First-principles data

Cu2MoSe4 [C2] was studied in PET-OMat-S (machine-learned potential) (remark: doubtful: it includes the strain energy of another functional's geometry), where its total-energy difference E − E(ordered I-42m) equals 94.01 meV atom⁻¹.